TaW₂Rh intermetallic in No. 225 | DFT-PBEsol | cell volume (Z = 4): 250.7 Å³
As1 Ge1 Ni2 Y1 in No. 107 | DFT (LDA) | unit-cell volume: 151.6 Å³ | number of formula units Z: 2
F1 In1 Mo1 O4 in No. 12 | DFT-PBEsol | unit cell volume (28 atoms): 490.0 Å³
Ba2BiPbO6 in C2/m | SevenNet-l3i5 (machine-learned potential) | cell volume V (20 atoms): 337.6 Å³ | volume per atom: 16.88 Å³
ordered NiSe₀.₅Te₀.₅ in No. 187 | PET-OMat-S (machine-learned potential) | cell volume V: 67.77 Å³ | number of atoms in the cell: 4 | volume per atom: 16.94 Å³
Ag4 Cd1 Hg1 S4 Se4 Sn2 in No. 1 | DFT-PBEsol | unit cell volume: 407.7 Å³ | number of formula units Z: 1
SrSc2ZrO6 in I-42m | SevenNet-l3i5 (machine-learned potential) | unit cell volume (Z = 2): 255.7 Å³
wolframite-type MgMoO₄ | r2SCAN+D3 | volume of the conventional unit cell: 129.2 Å³ | number of formula units Z: 2 | volume per atom: 10.77 Å³
Al1 As1 Ga2 P2 in No. 156 | GFN1-xTB (tight binding) | unit cell volume (Z = 1): 134.0 Å³
As1 Br2 Ca1 Cl1 Pb2 in No. 123 | LAK | conventional cell volume: 230.1 Å³ | number of atoms in the cell: 7
Cl3 H4 N1 Sn1 in No. 146 | HSE06+D3 | conventional cell volume (hexagonal axes): 543.9 Å³ | number of atoms in the cell: 27
Rb2CsKAg4S4 in C2/m | CHGNet 0.3.0 (machine-learned potential) | cell volume V: 692.9 Å³ | number of formula units Z: 2